Simulation summary

Compound	Symmetry	Case	Functional	Remark	Result
B6F2O11Sr3	No. 4	V_F, 2a (0.34, 0.44, 0.9), allowed μ_i giving the lowest defect ΔH_f	r²SCAN with HSE06 band edges	further charges may be stable	formation energy (E_F = E_g/2) 0.22 eV
FeOCl-type titanium nitride bromide	-	-	r²SCAN+rVV10	-	energy above hull (E_hull) 0.0 meV atom⁻¹; atomization energy per atom 5.37 eV atom⁻¹; theoretical density 4.30 g/cc
FexCo1−xSn2 (x = 0.5)	No. 140	randomly substituted solid solution	DFT (r2SCAN)	-	mean atomic volume 19 Å3/atom
ZrNb3Re4	Im-3m	partner: Zn(0001)	r²SCAN+rVV10	-	interfacial adhesion work W_adh with Zn(0001) at the r²SCAN+rVV10 level 3.62 J/m2; W_ad/W_coh with Zn(0001) (r²SCAN+rVV10) 3.04